DFT results

[r2SCAN meta-GGA] N₂NbO₂Ta (C2/m, No. 12): hole mass (along b) = 1.4 m_e, hole mass (at 13° from c) = 2.5 m_e, hole mass (at 13° from the normal to the bc plane) = 5.1 m_e
[r2SCAN meta-GGA] F₂GeMn₂Te₂ (P4̄m2, No. 115): hole mass (in the ab plane) = 0.44 m_e, hole mass (along c) = 0.43 m_e
[r2SCAN+rVV10] AsAuSe (P2₁/c, No. 14): hole mass (at 5° from [10−1]) = 0.63 m_e, hole mass (along b) = 0.82 m_e, hole mass (at 17° from [101]) = 1.2 m_e
[r2SCAN meta-GGA] B₂CaLi₄O₆ (Pnnm, No. 58): hole mass (along b) = 7.2 m_e, hole mass (along a) = 18 m_e, hole mass (along c) = 41 m_e
[r2SCAN+U] As₂CrO₈Sr (C2/m, No. 12): hole mass (at 15° from the normal to the bc plane) = 3.4 m_e, hole mass (along b) = 6.2 m_e, hole mass (at 15° from c) = 9.2 m_e
[r2SCAN+rVV10] C₉H₁₂Br₂CuN₄O₃ (P1̄, No. 2): hole mass (at 5° from [1−10]) = 8.3 m_e, hole mass (at 17° from [110]) = 16 m_e, hole mass (at 10° from the normal to the ab plane) = 41 m_e
[r2SCAN meta-GGA] AgBaF₅ (P1̄, No. 2): hole mass (at 6° from [01−1]) = 1.6 m_e, hole mass (at 6° from a) = 14 m_e
[r2SCAN+rVV10] Ag₂CsHfRbSe₄ (P2, No. 3): hole mass (along a) = 0.59 m_e, hole mass (along b) = 0.65 m_e, hole mass (normal to the ab plane) = 6.5 m_e
[r2SCAN+rVV10] Ca6Bi3P (P21/c): hole mass (at 17° from the normal to the ab plane) = 0.47 m_e, hole mass (along b) = 1.3 m_e, hole mass (at 17° from a) = 2.8 m_e
[r2SCAN+U] MnNiO₆Tb₂ (P2₁/c, No. 14): hole mass (at 3° from the normal to the ab plane) = 1.3 m_e, hole mass (along b) = 2.5 m_e, hole mass (at 3° from a) = 3.0 m_e
[r2SCAN meta-GGA] Ag₂GeS₃SeSr (P1, No. 1): hole mass (at 20° from [101]) = 0.33 m_e, hole mass (at 22° from [011]) = 0.38 m_e, hole mass (at 6° from [110]) = 0.87 m_e
[r2SCAN+rVV10] Rb2Sc2ZrTe6 (C2/m): hole mass (along a) = 0.24 m_e, hole mass (along b) = 0.25 m_e, hole mass (normal to the ab plane) = 9.4 m_e
[r2SCAN+rVV10] In2PaBr6 (P21/c): hole mass (at 14° from the normal to the bc plane) = 50 m_e
[r2SCAN+U+rVV10] CrF₅ (chromium pentafluoride) (Pbcm, No. 57): hole mass (along c) = 5.1 m_e
[r2SCAN meta-GGA] BrF₂N₃Sr₆ (P3̄m1, No. 164): hole mass (in the ab plane) = 6.9 m_e
[r2SCAN+rVV10] Ba2YTaS6 (R-3m): hole mass (in the ab plane) = 0.66 m_e, hole mass (along c) = 3.6 m_e
[r2SCAN+U+rVV10] Br₆KMnPb (P3̄1c, No. 163): hole mass (in the ab plane) = 10 m_e, hole mass (along c) = 11 m_e
[r2SCAN meta-GGA] HgO₈PuV₂ (C2/m, No. 12): hole mass (along [10−1]) = 12 m_e, hole mass (at 9° from [101]) = 17 m_e, hole mass (along b) = 29 m_e
[r2SCAN+rVV10] As₃RbSn₃ (Pnma, No. 62): hole mass (along c) = 0.34 m_e, hole mass (along b) = 0.54 m_e, hole mass (along a) = 1.4 m_e
[r2SCAN+rVV10] At₂SnSr₃ (Immm, No. 71): hole mass (along a) = 0.13 m_e, hole mass (along b) = 1.4 m_e, hole mass (along c) = 2.4 m_e
[r2SCAN meta-GGA] FrF3 (P212121): hole mass (along b) = 22 m_e, hole mass (along a) = 28 m_e, hole mass (along c) = 48 m_e
[r2SCAN meta-GGA] F₆GaRbSr (P312, No. 149): hole mass (along c) = 43 m_e
[r2SCAN+U] AcO₈Sr₃V₂ (C2, No. 5): hole mass (along [10−1]) = 1.4 m_e, hole mass (along [101]) = 1.8 m_e
[r2SCAN+U] CaCoF₅ (C2/m, No. 12): hole mass (normal to the bc plane) = 1.9 m_e, hole mass (along c) = 10 m_e, hole mass (along b) = 15 m_e
[r2SCAN+rVV10] LiTlPb2Cl6 (R3): hole mass (in the ab plane) = 0.87 m_e, hole mass (along c) = 1.5 m_e
[r2SCAN meta-GGA] CsGdO₂ (P6₃/mmc, No. 194): hole mass (in the ab plane) = 8.9 m_e, hole mass (along c) = 5.1 m_e
[r2SCAN+rVV10] CaTe₄ThTl₂ (P2/m, No. 10): hole mass (at 5° from the normal to the ab plane) = 0.23 m_e, hole mass (along b) = 0.42 m_e, hole mass (at 5° from a) = 0.43 m_e
[r2SCAN+rVV10] ISmTe (Pmmn, No. 59): hole mass (along a) = 0.30 m_e, hole mass (along b) = 0.59 m_e, hole mass (along c) = 22 m_e
[r2SCAN+rVV10] AsCaMgSbSr (Cmc2₁, No. 36): hole mass (along a) = 0.41 m_e, hole mass (along c) = 2.1 m_e, hole mass (along b) = 2.2 m_e
[r2SCAN+rVV10] K₂P (R3̄m, No. 166): hole mass (in the ab plane) = 3.4 m_e, hole mass (along c) = 2.0 m_e
[r2SCAN meta-GGA] IrNa₄O₅ (P1̄, No. 2): hole mass (at 10° from [10−1]) = 13 m_e, hole mass (at 14° from [111]) = 19 m_e, hole mass (at 18° from b) = 37 m_e
[r2SCAN+rVV10] Cl₆H₂Rh (C2/c, No. 15): hole mass (along c) = 2.5 m_e, hole mass (normal to the bc plane) = 20 m_e, hole mass (along b) = 23 m_e